- CsK$_2$LiGe$_2$Si$_2$ (001) [P2$_1$2$_1$2$_1$, No. 19]: DFT-r2SCAN VBM depth below vacuum 2.35 eV
- Bi$_6$WO$_{12}$ [R-3, No. 148], Cl$_\text{O}$ defect, on the 18f position with (x, y, z) = (0.04, 0.17, 0.88): DFT-HSE06 (remark: further charges may be stable) (1+/0) level relative to the valence band maximum 2.89 eV, (1+/0) level's depth below the conduction band minimum 0.44 eV
- GdMoB$_4$ [Pbam, No. 55]: DFT-r2SCAN B–B nearest-neighbor distance 1.76 Å, closest Mo–B contact distance 2.37 Å, closest Gd–B contact distance 2.69 Å
- Sc$_2$Pt$_4$AlGe [Amm2, No. 38]: DFT-r2SCAN Ge NQCC (absolute value) 31.4 MHz, highest-frequency Ge NQR line 5.18 MHz
- RbP$_2$IO$_8$ [C2/m, No. 12]: r2SCAN shifted to the HSE06 gap direct absorption edge (α = 1 μm⁻¹) 3.95 eV, calculated blueshift of the absorption onset from the bandgap 0.26 eV, direct absorption edge (α = 10 μm⁻¹) 3.95 eV, linear absorption coefficient (direct transitions, 589 nm) 0.00 per μm, maximum theoretical PV efficiency for a 0.5-micrometer-thick absorber (direct absorption only) 0.0 %
- BaLa$_3$Ru [Amm2, No. 38]: DFT-r2SCAN closest La–Ru contact distance 2.52 Å, closest Ba–Ru contact distance 3.30 Å, closest Ba–La contact distance 3.93 Å
- Ba$_3$Fe$_2$Sn$_7$ [Cmmm, No. 65]: DFT-r2SCAN Sn 5p electron count per atom (filled states) 3.0, occupied Sn 5p band center relative to the Fermi level -2.19 eV
- CsGe2Br5 [P1]: DD-RSH-CAM with spin-orbit coupling calculated VBM–CBM gap 2.79 eV
- BaMnAs [P4/nmm, No. 129], in the unit cell of BaMnP: HSEsol (remark: doubtful) minimum optical phonon frequency ω$_{min}$ at the Γ point (imaginary modes negative) 66.89 cm^-1
- SrMoSiO$_5$ [C2/c, No. 15]: r2SCAN+U E$_{hull}$ 2 meV atom⁻¹, density 4.72 g/cm^3
- Sr$_2$TaN$_3$ [C2/c, No. 15], at 600 kelvin: DFT-r2SCAN phonon frequency at 50% of cumulative κ$_{lat}$ (grain size 100 nm) 56 cm^-1, phonon frequency at 90% of cumulative κ$_{lat}$ (grain size 100 nm) 272 cm^-1
- HfTaCo$_2$H$_6$ [Amm2, No. 38]: DFT-r2SCAN net spin moment 0.00 μ_B/atom
- RbAgHCl$_3$ [C2/m, No. 12]: DFT-HSE06 calculated smallest direct band-gap energy E$_g$,dir 4.54 eV, calculated energy gap including spin-orbit interaction 4.29 eV
- ErNiGa$_2$ [Cmcm, No. 63]: DFT-r2SCAN wavenumber shift per unit pressure of the highest-lying mode 3.5 cm-1/GPa, γ$_i$ of the highest-frequency mode 1.56, minimum mode Grüneisen parameter γ$_{min}$ (ω ≥ 50 cm-1) 1.15, bulk modulus of elasticity 104 GPa
- HfTeSe [C2/m]: r2SCAN+rVV10 shifted to the HSE06 gap calculated blueshift of the absorption onset from the bandgap 0.75 eV, direct absorption edge (α = 10 μm⁻¹) 1.64 eV, linear absorption coefficient (direct transitions, 589 nm) 61 per μm, maximum theoretical PV efficiency for a 0.5-micrometer-thick absorber (direct absorption only) 4.6 %
- a-Nb$_2$Zr$_2$O$_9$–GaN interface: r2SCAN with hybrid band edges (remark: a learned potential made the glass) valence-edge offset (hole barrier) 1.253 eV
- zirconium tetrafluoride (010) [Cmcm, No. 63]: r2SCAN+rVV10 VBM depth below vacuum 10.90 eV
- Pb$_2$NiNpO$_8$ [Cmmm, No. 65]: r2SCAN+U size of the spin moment per nickel atom with spin-orbit interaction included 1.69 Bohr magnetons, size of the spin moment per neptunium atom with spin-orbit interaction included 0.96 Bohr magnetons
- SrMg$_5$P$_4$ [P-3m1, No. 164]: DFT-r2SCAN net spin moment 0.00 μ_B/atom
- ZrRu2Sn [Fm-3m], -1% biaxial strain in the (001) plane: DFT-HSE06 (remark: doubtful) calculated VBM–CBM gap 0.41 eV
- Ti$_3$CN$_2$ [Immm, No. 71]: DFT-r2SCAN average volume per atom 9.7 Å³ per atom
- Ba$_2$In$_5$Ge$_3$ [P-4m2, No. 115]: DFT-r2SCAN mean Bader charge on barium atoms 1.27 e, mean Bader charge on indium atoms -0.20 e, mean Bader charge on germanium atoms -0.52 e
- PtSnTe [Pca2$_1$, No. 29]: DFT-r2SCAN bulk/shear modulus ratio 1.76, longitudinal wave velocity 4.22 km/s, S-wave velocity V$_S$ 2.40 km/s, mean acoustic wave velocity 2.67 km/s, Debye characteristic temperature 278 K, minimum lattice thermal conductivity 0.61 W/m-K
- Li$_2$HPO$_3$·H$_2$O [P2$_1$/c, No. 14], H$_\text{i}$ defect: DD-RSH-CAM (1+/1-) level relative to the valence band maximum 6.52 eV, (1+/1-) level's depth below the conduction band minimum 4.34 eV